Calculated properties

| compound | space group | functional | remark | result |
|---|---|---|---|---|
| Ga$_{4}$B$_{3}$N$_{7}$ | R3m, No. 160 | HSE06 | - | density 5.417 g/cm³; mean distance to the nearest neighbour 1.697 Å; lattice constant a 2.931 Å; lattice constant c 50.61 Å; mean distance from the B site to its 6 nearest neighbours 2.040 Å |
| strontium hexafluorozirconate (SrZrF$_{6}$) | Cmme, No. 67 | r2SCAN | - | density 4.41 g/cm³ |
| Cs$_{2}$La$_{6}$Te$_{9}$ | P6$_{3}$/mcm, No. 193 | r²SCAN+rVV10 | - | density 5.26 g/cm³; energy above competing phases 42 meV/atom; cohesive energy 4.68 eV/atom; states at Fermi level 0.36 per eV per atom |
| amorphous Zr$_{0.91}$Zn$_{0.09}$O$_{1.91}$ | - | r²SCAN+rVV10 | a learned potential made the glass | density 5.539 g/cm³; Young's modulus 129.962 GPa; mean coordination of the cations 6.319; mean bond length 2.121 Å; formation energy -3.532 eV/atom |